First-principles data

With DFT-r2SCAN, we obtain for BaBe3O4 (space group P-62c) a magnetic moment of 0.00 μB per atom.

With r²SCAN+rVV10, we obtain for caesium tetrachloromercurate (space group I4/mmm) a magnetic moment of 0.00 μB per atom.

With DFT-PBEsol, we obtain for barium imide (space group I4mm) a magnetic moment of 0.00 μB per atom.

With DFT-r2SCAN, we obtain for Ba2AuP (space group P63/mmc) a magnetic moment of 0.00 μB per atom.

Calculations on Hf3Si (space group Pm-3m) with DFT-PBE yield a magnetic moment of 0.00 μB per atom.

With r²SCAN+rVV10, we obtain for Bi2B2O3Te3 (space group R32) a magnetic moment of 0.00 μB per atom.

With DFT-r2SCAN, we obtain for FeNiSn (space group F-43m) a magnetic moment of 1.29 μB per atom.

With DFT-r2SCAN, we obtain for γ-tristrontium tungstate a magnetic moment of 0.00 μB per atom.